Calculated properties

GeZnO2 (Cmmm, #65); LDA+U; volume of the conventional unit cell 229.2 Å³; number of formula units Z 4